First-principles data

According to DFT-PBEsol, monoclinic GeSiO₄ (P2₁/c) has a cell volume V of 103.5 Å³ and a number of formula units Z of 2.

At the rSCAN level, cubic BaSrTa₂O₆ (Fm3̄m) shows a cell volume V (40 atoms) of 536.7 Å³ and a volume per atom of 13.42 Å³.

According to DFT-r2SCAN, tetragonal CoIn₃Ni₄ (P4/mmm) has a cell volume V (Z = 1) of 113.2 Å³.

According to revTPSS, rhombohedral LaScB₂S₆ (R3̄) has a cell volume V (hexagonal axes, 30 atoms) of 662.8 Å³ and a volume per atom of 22.09 Å³.